First-principles data

Al0.7Ti0.3O1.65/GaN heterojunction / dielectric-dependent PBE0 (remark: a learned potential made the glass) / computed Eg (insulator): 6.06 eV
Nb0.8Ba0.2O2.2/ML WS2 heterojunction / dielectric-dependent PBE0 (remark: a learned potential made the glass; this method failed its lab check) / computed Eg (insulator): 5.442 eV
Sc2Si2O7/GaAs heterojunction / dielectric-dependent PBE0 (remark: a learned potential made the glass; this method failed its lab check) / computed Eg (insulator): 7.460 eV
Zr0.6Ge0.4O2/3C-SiC heterojunction / dielectric-dependent PBE0 (remark: a learned potential made the glass; this method failed its lab check) / computed Eg (insulator): 6.122 eV